Compound	Space group	Theory	Result
Hf2RuAu6	C2/m	r2SCAN	reflectivity for light of wavelength 450 nm 54 %; reflectivity for light of wavelength 550 nm 52 %; reflectivity for light of wavelength 633 nm 52 %; reflectivity for light of wavelength 650 nm 53 %
RhPd2Zn5	I4/mmm	r2SCAN	ΔH_f -0.45 eV/atom